{"formula": "Zr₆PdSe₂", "sg": "P-62m", "xc": "r2SCAN meta-GGA", "conventional cell volume (9 atoms) [Å³]": 181.2}
{"formula": "Ti₃MoZn₂", "sg": "P4/mmm", "xc": "r2SCAN meta-GGA", "conventional cell volume (6 atoms) [Å³]": 93.66}